Simulation summary

crystal	symmetry	system	method	remark	result
Fr2SnI6	#225	-	r²SCAN + SOC	-	r²SCAN energy gap with spin-orbit interaction 0.25 eV
MoS2 on WSeTe	-	-	r²SCAN+rVV10	-	interlayer binding energy per unit area 18.00 meV Å⁻²; interlayer distance 3.641 Å; interface dipole 0.141 eV
La3Ru2Zn4	#12	-	DFT-r2SCAN	-	average volume per atom 22.1 A^3/atom
Tl2UZr2Se6	#12	-	r²SCAN+rVV10	-	maximum ρλ over the transport axes 251 ×10⁻¹⁶ Ω m²; current spin polarisation P 60 %
TlGa2NpBr6	P21/c	-	r²SCAN+U	-	magnetization 0.13 T
NaTlFe2Cl8	#12	-	DFT-HSE06	-	theoretical direct gap E_g^dir 3.38 eV; theoretical electronic band gap E_g with SOC included 3.31 eV
LuFeNO	#123	spins up-up-down-down	rev-vdW-DF2	-	net spin moment 0.00 μ_B/atom
BaAg2ThBr8	#2	-	r²SCAN+rVV10	-	distance to the convex hull 83 meV/atom; E_coh per atom 3.76 eV atom⁻¹; mass density 5.06 g/cm³; formation energy with SOC -1.522 eV atom⁻¹
Li3RuO4	#13	-	DFT-r2SCAN	-	square root of the per-axis mean-square displacement (MSD) of Li at 298 K 0.123 Å; square root of the per-axis mean-square displacement (MSD) of Ru at 298 K 0.060 Å; square root of the per-axis mean-square displacement (MSD) of O at 298 K 0.077 Å
RbVF4	#15	-	r²SCAN+U	-	principal component of the electric field gradient at the rubidium site 0.30 ×10²¹ V/m²; asymmetry parameter η of the Rb EFG tensor 0.60; Rb NQCC (absolute value) 0.955 MHz; highest zero-field quadrupole resonance frequency of the Rb nuclei 0.506 MHz; principal component of the electric field gradient at the vanadium site -7.12 ×10²¹ V/m²; asymmetry parameter η of the V EFG tensor 0.87
Ra2ZnTeO6	#225	-	r²SCAN + SOC	-	valence-band spin-splitting energy 0.00 meV; spin-splitting coefficient α_VB 0.00 eV Å; spin-orbit-induced spin splitting in the conduction band 0.00 meV; conduction-band spin-splitting coefficient α 0.00 eV Å
Pd3AuZn6	#11	-	DFT-r2SCAN	-	4d-projected electron count per Pd site in the occupied bands 9.6; occupied Pd 4d band center relative to the Fermi level -3.35 eV; 5d-projected electron count per Au site in the occupied bands 9.8; occupied Au 5d band center relative to the Fermi level -5.26 eV; 3d-projected electron count per Zn site in the occupied bands 10; occupied Zn 3d band center relative to the Fermi level -7.69 eV
scandium monotelluride (ScTe)	#194	+1.5% biaxial strain in the (10-10) plane	DFT-HSE06	-	density of states N(E) averaged over approximately E_F ± 0.2 eV 0.438 states/eV per atom; strain energy E_s 3.760 meV/atom; mean in-plane stress σ_∥ (positive = tensile) 1.586 GPa
Rb2HgSnTe4	#121	-	DFT-r2SCAN	-	powder SHG coefficient 72.7 pm/V; maximum second-order NLO coefficient d for co-polarized fundamental and SH waves 99.4 pm/V; Miller's ratio 0.267 pm/V
sodium europium molybdate (NaEuMo2O8)	#82	-	DFT-r2SCAN	-	K/G 2.09; longitudinal speed of sound 4.90 km s⁻¹; shear-wave speed c_s 2.65 km s⁻¹; average sound velocity 2.96 km s⁻¹; Debye characteristic temperature 375 K; amorphous limit of the lattice thermal conductivity 1.0 W/(m K)
α-quartz BeF2	P3121	-	DFT-HSE06	-	theoretical direct gap E_g^dir 11.05 eV; theoretical electronic band gap E_g with SOC included 10.91 eV
arsenic pentaselenide (As2Se5)	#43	-	DFT-r2SCAN	-	modulus of rigidity (G) 5 GPa; tensile modulus 11 GPa
SrPdAs2	#63	-	DFT-r2SCAN	-	4d-projected electron count per Pd site in the occupied bands 9.2; occupied Pd 4d band center relative to the Fermi level -3.62 eV; 4s-projected electron count per As site in the occupied bands 1.8; occupied As 4s band center relative to the Fermi level -11.04 eV; 4p-projected electron count per As site in the occupied bands 3.8; occupied As 4p band center relative to the Fermi level -3.29 eV
Fm-3m LaSe(100) on I41/amd Sn(100), lattice match 2	-	-	r²SCAN+rVV10	-	W_sep 1.42 J/m^2; closest atomic contact across the interface 3.32 Å; contact potential difference -1.81 eV
La4IrTeS2	#10	-	r²SCAN+rVV10	-	⟨ε_2^inter⟩ (800–2500 nm) 12
V6FeSn	#200	-	DFT-r2SCAN	With all its spins parallel, the crystal lies 6.2 meV per spin above this order in r2SCAN, which is far less than in the model. So its spins don't follow the model, and none of these values can be relied on	⟨μ_spin(V)⟩ within atomic spheres 0.50 Bohr magnetons; ⟨μ_spin(Fe)⟩ within atomic spheres 2.27 Bohr magnetons
ZnInGaSe3S	P1	at 600 K	r²SCAN+rVV10	-	third-order force as a percentage of the second-order force for classical thermal displacements 27; percent 4-phonon contribution to τ⁻¹ of heat-carrying phonons 16; off-diagonal contribution to lattice thermal conductivity in percent 3
KYNb6F18	#146	-	r²SCAN shifted to the HSE06 gap	-	static refractive index n(0) 2.18; high-frequency dielectric constant 4.76; refractive index at 589 nm 3.34; static electronic birefringence 0.001; 589 nm birefringence 0.337; direct-transition absorption onset at α = 1 × 10⁴ cm⁻¹ 2.23 eV
SiO2–W3Cu interface	-	-	r²SCAN with HSE06 band edges	a learned potential made the glass; doubtful	hole barrier height 5.03 eV